Compound; Symmetry; Functional; Result
FePt5; Cmmm; DFT-r2SCAN; "crystal density 19.16 g/cm^3; E_compound − E_competing phases -6 meV/atom; energy of cohesion 5.72 eV atom⁻¹; DOS at EF 0.70 per eV per atom"
Ti9NbAl2; P4/mmm; DFT-r2SCAN; crystal density 4.73 g/cm^3